1. orthorhombic Fe3PtNi2 (space group #65): WC net moment 1.59 μB/atom
2. tetragonal Mg2CrRh5B2 (space group #127): r²SCAN net moment 0.00 μB/atom
3. monoclinic EuZnB5O10 (space group #14): r²SCAN net moment 0.35 μB/atom
4. trigonal Ta2PtS6 (space group #164): r²SCAN (remark: the magnetic order is undecided) net moment 0.16 μB/atom
5. tetragonal KCu2SiS2F3 (space group #81): HSE net moment 0.00 μB/atom
6. WMoO6 (space group P-1): r2SCAN+U net moment 0.00 μB/atom
7. 4Hc-tantalum diselenide: r2SCAN+rVV10 net moment 0.26 μB/atom
8. tetragonal ScCrRh2 (space group #123): r²SCAN net moment 0.00 μB/atom
9. kamchatkite KCu3O(SO4)2Cl (space group #62): r2SCAN+U net moment 0.00 μB/atom
10. tetragonal Ba4BiSbN (space group #107): r2SCAN+rVV10 net moment 0.10 μB/atom
11. orthorhombic VAg2 (space group #63): GGA-PBEsol (remark: not the ground state) net moment 0.57 μB/atom
12. trigonal MnAs2Se2 (space group #164): rMS-RPBEl net moment 0.50 μB/atom
13. CuSeO4·H2O (space group P-1): r²SCAN net moment 0.00 μB/atom
14. tetragonal VPd6Hg (space group #123): r²SCAN net moment 0.00 μB/atom
15. monoclinic Cu2CdSnSe2S2 (space group #5): HSE net moment 0.00 μB/atom
16. monoclinic NiB8 (space group #12): r²SCAN net moment 0.00 μB/atom